DFT results

We ran DFT (PBEsol) on Zn5S2SeTe2 in R3m and found that its conventional cell volume (hexagonal axes) is 696.1 Å³, its number of formula units Z is 3 and its volume per atom is 23.20 Å³. When AlIn2Ga9N12 in P31m is calculated with GFN1-xTB (tight binding), the conventional cell volume is 324.4 Å³, the number of atoms in the cell is 24 and the volume per atom is 13.52 Å³.